Calculated properties

Crystal & Space group & System & experiment & Functional & Remark & Result \\
\hline
Ti2Pd3In & P-3m1 & - & - & r²SCAN & - & absorption of a small sphere in water (400 to 700 nm) 14 μm²/μm³; absorption of a small sphere in water (700 to 1350 nm) 6.7 μm²/μm³ \\
C12H12CdCl2N2O2 & P-1 & nitrogen vacancy (V(N)) & - & r2SCAN+rVV10 with HSE06 band edges & - & transition level above valence band (+1/0) 1.81 eV; transition level below conduction band (+1/0) 1.84 eV \\
NbSbF10 & P-1 & (01-4) surface, ending in 4 F (out of 7 F) over 3 F (out of 7 F) and Nb2Sb2F6, from the bulk band edges & - & HSE06 & - & surface electron affinity 5.14 eV \\
Y4Ge3S12 & R3c & - & - & r2SCAN shifted to the HSE06 gap & - & refractive index at 589 nm (across c) 2.71; refractive index at 589 nm (along c) 2.72 \\
Lu6UO12 & R-3 & at a temperature of 600 K & - & r²SCAN & - & median free path (heat carriers) 34 nm; median speed (heat carriers) 2.6 km/s; median lifetime (heat carriers) 10 ps \\
RhNb8Mo3O32 & P1 & - & - & HSE06 & - & calculated band gap 1.89 eV \\
Sr2AuN & R3m & - & - & r2SCAN shifted to the HSE06 gap & - & calculated onset above band gap 0.16 eV; onset of direct absorption at 10 per μm 2.04 eV; direct absorption at 589 nm 12 per μm; efficiency of an ideal solar cell 0.5 μm thick by direct absorption 27.5 % \\
KTiS2 & R3m & - & - & r²SCAN & - & spin polarisation of current 100 % \\
Pt2Si3 & P6_3/mmc & - & - & r²SCAN & - & mean Bader basin volume (Pt) 22.7 Å³; mean Bader basin volume (Si) 11.3 Å³ \\
SrRuAl2 & Cmcm & - & - & r²SCAN & - & density of states within about 0.2 eV of the Fermi level 0.696 states/eV per atom \\
ordered Cs0.4Na0.2Li0.4Br & P1 & under uniaxial strain of +1.5% in the [100] direction & - & PET-OMAD-S+D3(BJ) (machine-learned potential) & - & volume 29.8 Å³ per atom \\
GaB2 & P6/mmm & - & - & MACE-MPA-0 (machine-learned potential) & - & shear modulus (Hill average) 49.92 GPa; Young's modulus (Hill average) 138.7 GPa; elastic constant C11 374.2 GPa; elastic constant C12 191.1 GPa; elastic constant C13 114.8 GPa; elastic constant C33 315.2 GPa \\
SiBiSe3 & R-3 & - & - & optPBE-vdW & - & formation energy -0.42 eV per atom \\
holmium thiophosphate & I4_1/acd & at a temperature of 300 K & - & r²SCAN & - & lattice thermal conductivity within one 100 nm grain (a) 0.90 W/(m K); lattice thermal conductivity within one 100 nm grain (b) 0.90 W/(m K); lattice thermal conductivity within one 100 nm grain (c) 1.0 W/(m K) \\
Ag2WO4 & Pnn2 & - & Ag2WO4 (phase not stated): formation enthalpy -221.2 kcal/mol (298 K) & HSE06, corrected for spin-orbit coupling & - & formation energy -1.25 eV per atom \\
1T-TaS2 & P-3m1 & - & a = 3.365, c = 5.853 Å (1T, subcell, modified by charge density waves), density 7.1 g/cm³ (1s, pycnometry) & r2SCAN+D3(BJ) & - & lattice constant a 3.364 Å; lattice constant c 5.922 Å; density 7.011 g/cm³; mean distance to the nearest neighbour 2.465 Å; mean spacing of the layers 5.922 Å \\
NaSn(C2O4)F·H2O & P-1 & p-type transport & - & HSE06 + spin-orbit coupling & - & Seebeck coefficient at 300 K (doping 1e+18 per cm³) 616 μV/K; Seebeck coefficient at 300 K (doping 1e+19 per cm³) 418 μV/K; Seebeck coefficient at 300 K (doping 1e+20 per cm³) 226 μV/K; Seebeck coefficient at 300 K (doping 1e+21 per cm³) 63 μV/K \\
SrCrO2 & P4/mmm & - & - & HSE06 with spin-orbit coupling where it matters, averaged at 300 K, over all directions & without spin-orbit coupling & mean hole mass in HSE06 3.06 mₑ \\
Mg2GeO4 & Fddd & - & - & r²SCAN & - & electrons per atom (filled shells, Ge 4s) 0.5; band centre from the valence band top (filled shells, Ge 4s) -6.36 eV; electrons per atom (filled shells, Ge 4p) 1.0; band centre from the valence band top (filled shells, Ge 4p) -3.67 eV; electrons per atom (filled shells, O 2p) 5.2; band centre from the valence band top (filled shells, O 2p) -2.04 eV \\
copper ultraphosphate & P-1 & - & - & r2SCAN+U & - & energy above hull 0.0 meV/atom; density 3.05 g/cm³ \\
perovskite EuPdH3 & - & (100) face, outermost layer a half layer of PdH2, subsurface EuH & - & r²SCAN & - & work function 4.45 eV \\
hexagonal BaAgSb (0001) covered by cubic FeNi3 (111) & - & - & - & r2SCAN+rVV10 & - & shortest distance across 3.21 Å; interface dipole 3.68 eV \\
La6Ir2PtAu3 & C2/m & - & - & r²SCAN & - & permittivity at 633 nm (ε1) -16; permittivity at 633 nm (ε2) 15 \\
NiPt9Zn2 & P4/mmm & - & - & r²SCAN & - & magnetic moment 0.00 μB per atom \\
CuAuGa2Te4 & I-4 & - & - & r2SCAN+rVV10 & - & energy above hull 22 meV/atom; cohesive energy 3.27 eV/atom; density 6.70 g/cm³; formation energy with spin-orbit coupling -0.260 eV/atom \\
Pnma GeSe(100) on I-42m Cu2CdGeTe4(110) & - & - & - & r2SCAN+rVV10 & - & work of separation 0.383 J/m²; shortest distance across 2.37 Å; interface dipole -0.436 eV \\
LaYH2I4 & P-6m2 & - & - & r2SCAN+rVV10 & - & mean Bader basin volume (La) 20.5 Å³; mean Bader basin volume (Y) 15.2 Å³; mean Bader basin volume (H) 8.8 Å³; mean Bader basin volume (I) 43.1 Å³ \\
Sc2NiCu3 & R-3m & - & - & r²SCAN & - & elastic constant (C11) 190 GPa; elastic constant (C12) 101 GPa; elastic constant (C13) 84.7 GPa; elastic constant (C33) 221 GPa; elastic constant (C44) 62.5 GPa; elastic constant (C14) 9.9 GPa \\
Cs6BaBr8 & R-3 & - & - & r2SCAN+rVV10 shifted to the HSE06 gap & - & refractive index at long wavelengths 1.66; electronic permittivity 2.76; refractive index at 589 nm 1.69; birefringence at long wavelengths 0.001; birefringence at 589 nm 0.001; Abbe number 37 \\
VFeF6 & R-3 & - & - & r²SCAN & - & largest spin moment on one atom 4.099 μB \\
TiAl & P-6m2 & - & TiAl (γ, P4/mmm): Poisson's ratio 0.238 & PET-OMAD-S (machine-learned potential) & - & elastic constant C44 70.36 GPa; Poisson's ratio (Hill average) 0.242; longitudinal speed of sound in a polycrystal 6.414 km/s; transverse speed of sound in a polycrystal 3.741 km/s; elastic Debye temperature 489.8 K \\
ordered Y3SiTe0.5Se1.5 & C2/m & - & - & r2SCAN+rVV10 & - & reflectance (450 nm) 31 %; reflectance (550 nm) 30 %; reflectance (633 nm) 34 %; reflectance (650 nm) 35 % \\